* melt-quenched amorphous silicon-antimony-tellurium-selenium (12 at.% Si, 19 at.% Sb, 28 at.% Te and 41 at.% Se): r2SCAN+rVV10 (remark: a learned potential made the glass) harmonic heat capacity (100 K) 0.190 J/(g K), harmonic heat capacity (150 K) 0.219 J/(g K), harmonic heat capacity (200 K) 0.234 J/(g K), harmonic heat capacity (250 K) 0.243 J/(g K), harmonic heat capacity (300 K) 0.249 J/(g K), harmonic heat capacity (400 K) 0.255 J/(g K)